Crystal, Symmetry, Method, Result
TaHfWC3, I4mm, DFT-r2SCAN, conventional cell volume 134.8 Å³; number of atoms in the cell 12
SnRa2, "Fm-3m, cubic", DFT-r2SCAN, conventional cell volume 648.5 Å³; number of atoms in the cell 12
ZnTe, -, PET-OMAD-S (machine-learned potential), conventional cell volume (Z = 4) 224.1 Å³; volume per atom 28.01 Å³
Lu2RbCsO4, "P-6m2, hexagonal", AM05, conventional cell volume 134.4 Å³; number of formula units Z 1; volume per atom 16.80 Å³
AlN, -, PET-MAD-S 1.6 (machine-learned potential), conventional cell volume 41.62 Å³; number of atoms in the cell 4; volume per atom 10.41 Å³
Al2Cu2Pt, "P3m1, trigonal", DFT-PBEsol, conventional cell volume (5 atoms) 72.58 Å³
rhombohedral Al4C3, -, DFT (LDA), conventional cell volume (hexagonal axes) 232.1 Å³; number of atoms in the cell 21
Sn2RbN3O12, "R-3, rhombohedral", DFT-PBEsol, conventional cell volume (hexagonal axes) 1199 Å³; number of formula units Z 6; volume per atom 11.10 Å³
RbNaBe2P2, P4mm, optB88-vdW, conventional cell volume 117.8 Å³; number of formula units Z 1
Cu3K2RbP2, "R-3m, rhombohedral", DFT-PBEsol, "conventional cell volume (hexagonal axes, Z = 3) 550.2 Å³"
NaCl-type InP, -, DFT (LDA), conventional cell volume 161.9 Å³; number of atoms in the cell 8
Na3TmSc2Se6, C2/m, DFT-r2SCAN, conventional cell volume 566.2 Å³; number of formula units Z 2; volume per atom 23.59 Å³